First-principles data

With r²SCAN, we obtain for triclinic Y3CuO5 in P-1, no. 2 a unit cell volume of 536.0 Å³ and a number of formula units Z of 4.
With MACE-MPA-0 (machine-learned potential), we obtain for CoIr2Al3 in P-3m1 a unit-cell volume of 78.88 Å³ and a number of atoms in the cell of 6.
With r²SCAN, we obtain for rhombohedral Nd2Co3Ga in R-3m, no. 166 a volume of the unit cell (hexagonal axes, Z = 3) of 320.0 Å³ and a volume per atom of 17.78 Å³.
With GGA-PBEsol, we obtain for orthorhombic Ti5NbTa2C6 in Amm2, no. 38 a conventional cell volume (Z = 2) of 322.4 Å³ and a volume per atom of 11.52 Å³.
Calculations on monoclinic KLiTiS3 in C2/c, no. 15 with r²SCAN yield a volume of the conventional unit cell (Z = 4) of 531.4 Å³.
With HSE, we obtain for tetragonal Ga3PAs2 in I-4m2, no. 119 a volume of the unit cell (Z = 2) of 264.7 Å³.
With MACE-MPA-0 (machine-learned potential), we obtain for 2H-silver gallium oxide a unit cell volume of 100.4 Å³ and a number of atoms in the cell of 8.
Calculations on monoclinic HfNiGeSi in P2_1/m, no. 11 with GGA-PBEsol yield a unit cell volume of 129.7 Å³ and a number of atoms in the cell of 8.